When monoclinic YH$_{2}$Cl in P2$_{1}$/m, no. 11 is calculated with r2SCAN+rVV10, the volume of the conventional unit cell is 115.4 Å³ and the number of formula units Z is 2.

When monoclinic HfSnP$_{2}$I$_{2}$ in Pm, no. 6 is calculated with optB88-vdW, the cell volume V is 184.4 Å³ and the number of formula units Z is 1.

We ran r²SCAN on Ge2Se3 in P21/c and found that its unit cell volume is 544.6 Å³, its number of atoms in the cell is 20 and its volume per atom is 27.23 Å³.

When monoclinic CuIrS$_{2}$ in C2/m, no. 12 is calculated with r²SCAN, the volume of the unit cell is 267.6 Å³ and the number of atoms in the cell is 16.

We ran MACE-MPA-0 (machine-learned potential) on orthorhombic W$_{3}$Al$_{5}$ in Pmmm, no. 47 and found that its unit-cell volume is 121.2 Å³ and its number of formula units Z is 1.

We ran GGA-PBEsol on trigonal BaMgPd$_{2}$Ag$_{2}$ in P-3m1, no. 164 and found that its cell volume V is 132.8 Å³ and its number of formula units Z is 1.

We ran GGA-PBEsol on In5N2As2Sb in R3m and found that its volume of the conventional unit cell (hexagonal axes, 30 atoms) is 710.8 Å³.

We ran r2SCAN+rVV10 on monoclinic ZrTaVO$_{7}$ in P2$_{1}$/m, no. 11 and found that its unit cell volume is 287.8 Å³ and its number of formula units Z is 2.

When rhombohedral Ca$_{2}$Pd$_{3}$Si in R-3m, no. 166 is calculated with PET-OMat-S (machine-learned potential), the unit cell volume (hexagonal axes, Z = 3) is 334.1 Å³.

We ran r²SCAN on orthorhombic Ho$_{6}$TlGa$_{2}$ in Immm, no. 71 and found that its cell volume V is 963.7 Å³ and its number of formula units Z is 4.

We ran rVV10 on Hf2ReS3Se3 in Cm and found that its unit cell volume is 402.0 Å³ and its number of formula units Z is 2.

We ran Stillinger-Weber (force field) on monoclinic Cd$_{2}$Hg$_{4}$Zn$_{6}$Te$_{5}$Se$_{7}$ in C2, no. 5 and found that its cell volume V is 1323 Å³ and its number of formula units Z is 2.